Calculated properties

SnNb2O6 [C2/c] by r2SCAN+rVV10 → total magnetic moment per atom 0.0 μB per atom
Ta2Ru3Zn2(001) surface [No. 139] by r²SCAN → surface energy per unit area 1.3 J m-2